Simulation summary

| compound | space group | functional | result |
|---|---|---|---|
| GeRhY | Pnma | r2SCAN | unit-cell volume 224.4 Å³; number of formula units Z 4 |
| CaGeSe₂ | Fd3̄m | PBEsol | unit-cell volume (64 atoms) 1521 Å³; volume per atom 23.77 Å³ |
| L21 Au₂CeIn | - | optPBE-vdW | volume of the conventional unit cell (Z = 4) 366.5 Å³ |
| W3SnC | Pm-3m | SevenNet-l3i5 (machine-learned potential) | cell volume V 76.46 Å³; number of atoms in the cell 5 |